compound	symmetry	functional	result
HgAsP	R3	r²SCAN+rVV10	cell volume (hexagonal axes, 27 atoms) 712.5 Å³
Sn2TeSSe2	P2/m	PBE+D3(BJ)	unit cell volume 313.5 Å³; number of formula units Z 2; volume per atom 26.13 Å³
BaGe2S5	Fd-3m	r²SCAN+rVV10	unit cell volume (Z = 16) 3332 Å³; volume per atom 26.03 Å³
Nd3CuAl5	P-3m1	DFT-r2SCAN	volume of the unit cell 374.4 Å³; number of formula units Z 2; volume per atom 20.80 Å³
Mg2Hg2ZnS5	R3m	PET-OMat-S (machine-learned potential)	volume of the unit cell (hexagonal axes, 30 atoms) 720.4 Å³
Cd3ZnTe2Se2	Amm2	DFT-PBEsol	cell volume V 473.1 Å³; number of atoms in the cell 16; volume per atom 29.57 Å³
δ-CsPbI3	Pnma	PET-OMat-S (machine-learned potential)	volume of the unit cell 970.0 Å³; number of formula units Z 4; volume per atom 48.50 Å³
Sn4SF6	R3	rev-vdW-DF2	cell volume V (hexagonal axes) 642.2 Å³; number of atoms in the cell 33